Q: What does r²SCAN give for AgPbF6 (P-1) (anion: F)?
A: The hydrolysis energy (forming HF) is -1.84 eV per H₂O.